Calculated properties

PBEsol run on rhombohedral CaLa₂ZrO₆ (space group R3) finished: unit cell volume (hexagonal axes, 30 atoms) = 441.7 Å³
r2SCAN run on BaCaSiO4 (space group P3) finished: unit cell volume = 203.8 Å³, number of atoms in the cell = 14
r2SCAN run on hexagonal Mg₃RhIn₃Ge₂ (space group P-62m) finished: unit cell volume = 182.2 Å³, number of formula units Z = 1
PET-OMat-S (machine-learned potential) run on Pd3PtNiSi5 (space group P4mm) finished: unit cell volume (10 atoms) = 137.7 Å³